ScMoAl₂ [Immm, no. 71]; r2SCAN meta-GGA; interband ε2 averaged over 800–2500 nm: 18
Y5Si2Sb2 [Cmce]; r²SCAN+rVV10; interband ε2 averaged over 800–2500 nm: 16
Pt₂Ag₄Au₅ [C2/m, no. 12]; r2SCAN meta-GGA; interband ε2 averaged over 800–2500 nm: 34
SrNbRuAs2 [I-4m2]; r2SCAN meta-GGA; interband ε2 averaged over 800–2500 nm: 20
HfPd₂Zn [Pmmn, no. 59]; r2SCAN meta-GGA; interband ε2 averaged over 800–2500 nm: 26
DyPtSn [P-62m, no. 189]; r2SCAN meta-GGA; interband ε2 averaged over 800–2500 nm: 16
Zr3PdPt2ZnGa2 [Amm2]; r2SCAN meta-GGA; interband ε2 averaged over 800–2500 nm: 24
Zr2Zn2In [Cmmm]; r2SCAN meta-GGA; interband ε2 averaged over 800–2500 nm: 28
ScIr2Sn2 [Pmmn]; r2SCAN meta-GGA; interband ε2 averaged over 800–2500 nm: 22
RhPd₃Si₂ [Pmc2₁, no. 26]; r2SCAN meta-GGA; interband ε2 averaged over 800–2500 nm: 29
V₂Co₂Pd [P4/mbm, no. 127]; r2SCAN meta-GGA; interband ε2 averaged over 800–2500 nm: 49
CuCoIrS₄ [Imma, no. 74]; r2SCAN meta-GGA; interband ε2 averaged over 800–2500 nm: 11
Hf₂Si [I4/mcm, no. 140]; r2SCAN meta-GGA; interband ε2 averaged over 800–2500 nm: 26
Zr₂Pd₃Au₂ [C2/m, no. 12]; r2SCAN meta-GGA; interband ε2 averaged over 800–2500 nm: 23
TiTe₃ [P2₁/m, no. 11]; r²SCAN+rVV10; interband ε2 averaged over 800–2500 nm: 17
Ta₄InSiC₂ [P-6m2, no. 187]; r2SCAN meta-GGA; interband ε2 averaged over 800–2500 nm: 36
CaCoRuC₂ [I-4m2, no. 119]; r2SCAN meta-GGA; interband ε2 averaged over 800–2500 nm: 14
YMg₂Pt₉ [R-3m, no. 166]; r2SCAN meta-GGA; interband ε2 averaged over 800–2500 nm: 57
Sc₃Zn₄Sn₂ [C2/m, no. 12]; r2SCAN meta-GGA; interband ε2 averaged over 800–2500 nm: 28
LaRhSi [Pnma, no. 62]; r2SCAN meta-GGA; interband ε2 averaged over 800–2500 nm: 35
YHfRu₂ [P4/mmm, no. 123]; r2SCAN meta-GGA; interband ε2 averaged over 800–2500 nm: 15
Ca5Ge4 [C2/m]; r2SCAN meta-GGA; interband ε2 averaged over 800–2500 nm: 8.3
Y₂C₂Se [C2/c, no. 15]; r2SCAN meta-GGA; interband ε2 averaged over 800–2500 nm: 22
Pd₈Au₂Al [C2/m, no. 12]; r2SCAN meta-GGA; interband ε2 averaged over 800–2500 nm: 52
NbNiGa [P-6m2, no. 187]; r2SCAN meta-GGA; interband ε2 averaged over 800–2500 nm: 40
LaNiCu₂Al₄ [R-3m, no. 166]; r2SCAN meta-GGA; interband ε2 averaged over 800–2500 nm: 30
MgHf₂Ga₂ [P4/mbm, no. 127]; r2SCAN meta-GGA; interband ε2 averaged over 800–2500 nm: 35
Zr₂NiCu₃Al₂ [P3m1, no. 156]; r2SCAN meta-GGA; interband ε2 averaged over 800–2500 nm: 27
Y₆BiP₃S₂ [C2/m, no. 12]; r2SCAN meta-GGA; interband ε2 averaged over 800–2500 nm: 3.6
FeIr2 [P-3m1]; r2SCAN meta-GGA; interband ε2 averaged over 800–2500 nm: 72
Ca3Ni6Sb4As2 [Immm]; r2SCAN meta-GGA; interband ε2 averaged over 800–2500 nm: 23
Mn4Co3Rh [I4/mmm]; r2SCAN meta-GGA; interband ε2 averaged over 800–2500 nm: 23